We ran r²SCAN on RbNaPb2Se3 in P-1 and found that its cell volume V (Z = 2) is 479.1 Å³. We ran MS2 on α-samarium and found that its cell volume V (hexagonal axes) is 288.0 Å³, its number of atoms in the cell is 9 and its volume per atom is 32.00 Å³. We ran GGA-PBEsol on SrFeSn3 in I4mm and found that its cell volume V (10 atoms) is 242.6 Å³. We ran PET-MAD-S 1.6 (machine-learned potential) on MgTiPd2 in Immm and found that its cell volume V (8 atoms) is 125.5 Å³. When FeCo3B4 in Pmm2 is calculated with r²SCAN, the cell volume V (8 atoms) is 61.68 Å³. When MgSiSe3 in P42/mnm is calculated with r²SCAN+rVV10, the cell volume V (20 atoms) is 548.4 Å³. When Sr2ZrMnO6 in P4/mmm is calculated with SevenNet-l3i5 (machine-learned potential) (remark: not the ground state), the cell volume V (10 atoms) is 134.3 Å³ and the volume per atom is 13.43 Å³. We ran PET-OMAD-S (machine-learned potential) on Ag6AsPTe8 in Pm and found that its cell volume V is 478.6 Å³ and its number of atoms in the cell is 16. When RbLiGeF6 in P312 is calculated with HSE, the cell volume V (Z = 1) is 141.9 Å³ and the volume per atom is 15.76 Å³. We ran r²SCANh on Ra2AcBiO6 in Fm-3m and found that its cell volume V is 730.8 Å³, its number of atoms in the cell is 40 and its volume per atom is 18.27 Å³. We ran GGA-PBEsol on KGdTe2 in R-3m and found that its cell volume V (hexagonal axes) is 418.4 Å³ and its number of atoms in the cell is 12. We ran r²SCAN on Rb2LuScS4 in P-3m1 and found that its cell volume V is 201.7 Å³ and its number of atoms in the cell is 8. When MgCu2SiS2Se2 in Fmm2 is calculated with HSE12, the cell volume V (Z = 4) is 653.1 Å³. When Y2Pd5PtSi in Cm is calculated with GGA-PBEsol, the cell volume V (Z = 2) is 307.5 Å³. When Sb2Te2S in R3m is calculated with RPBE+D3, the cell volume V (hexagonal axes) is 447.8 Å³, the number of formula units Z is 3 and the volume per atom is 29.86 Å³. We ran PET-OMat-S (machine-learned potential) on HfTi6C7 in R-3m and found that its cell volume V (hexagonal axes, 42 atoms) is 443.4 Å³. When Ni2AuCuSn4 in P-3m1 is calculated with MACE-MPA-0 (machine-learned potential), the cell volume V (Z = 1) is 154.9 Å³. We ran GGA-PBEsol on Cu3VSSe3 in R3m and found that its cell volume V (hexagonal axes) is 488.2 Å³ and its number of atoms in the cell is 24. When Gd2Ir6Cu6Zn5 in R-3m is calculated with r²SCAN, the cell volume V (hexagonal axes) is 852.1 Å³, the number of formula units Z is 3 and the volume per atom is 14.95 Å³. When KNaZn2F6 in Fm-3m is calculated with GGA-PBE, the cell volume V is 549.9 Å³ and the number of atoms in the cell is 40. When ZrCuGa in Pnma is calculated with r²SCAN, the cell volume V (Z = 4) is 196.2 Å³ and the volume per atom is 16.35 Å³. We ran HSE on Fr2Rb6TeSe3 in Fmm2 and found that its cell volume V (48 atoms) is 2320 Å³. We ran PET-OMat-S (machine-learned potential) on YSc2In2N5 in R3m and found that its cell volume V (hexagonal axes, Z = 3) is 382.6 Å³. We ran r²SCAN on Sc3IrGa2AlGe2 in Amm2 and found that its cell volume V (Z = 2) is 312.3 Å³.